When NSc$_{2}$Sn in P6$_{3}$/mmc is calculated with GGA-PBEsol, the unit cell volume is 132.2 Å³, the number of atoms in the cell is 8 and the volume per atom is 16.52 Å³.

When As$_{4}$Hf$_{2}$Rh$_{4}$Ti in Pm is calculated with r²SCAN, the unit cell volume is 184.8 Å³ and the number of atoms in the cell is 11.

When NbS$_{8}$Ta$_{2}$Ti in Pmm2 is calculated with r2SCAN+rVV10, the unit cell volume (Z = 1) is 237.7 Å³ and the volume per atom is 19.81 Å³.

We ran AM05 on MgHg3S4 in R3m and found that its unit cell volume (hexagonal axes) is 599.2 Å³ and its number of formula units Z is 3.

When ZnGeO2 in P4/nmm is calculated with rev-vdW-DF2, the unit cell volume is 108.9 Å³, the number of formula units Z is 2 and the volume per atom is 13.61 Å³.

When Ba4SnPbO8 in Cmmm is calculated with LDA, the unit cell volume is 466.0 Å³ and the number of atoms in the cell is 28.

When Al$_{2}$As$_{3}$GaIn$_{3}$P$_{3}$ in P31m is calculated with PBE+D3(BJ), the unit cell volume (Z = 1) is 289.1 Å³.

We ran r2SCAN+rVV10 on Te4Se5 in P1 and found that its unit cell volume (9 atoms) is 269.1 Å³.